First-principles data

CaNiMnGe2 [I-4m2] by LDA (remark: doubtful: the cells may be in different spin or electronic states, so their differences needn't come from the stated change; other calculations of this phase find no net moment) => total spin moment 0.87 μB per formula unit
Rb2NaInF6 [C2/c] by r2SCAN => total magnetic moment per formula unit 0.00 μB
TaLaO₂F₄ [No. 11] by r2SCAN+rVV10 => net magnetic moment 0.00 μB/formula unit
TcCu₂I₆ [No. 148] by r2SCAN+rVV10 => magnetic moment 0.00 μB per formula unit
rock-salt CeTe by HSEsol => total spin moment per formula unit 1.05 μB
K2MoTeF5 [P-1] by r2SCAN+U => net magnetic moment 0.00 μB/formula unit
pyrochlore Os₂KO₆ by r2SCAN => total magnetic moment 0.00 μB per formula unit
LaRaTlBr₆ [No. 174] by r2SCAN+rVV10 => total spin moment per formula unit 0.00 μB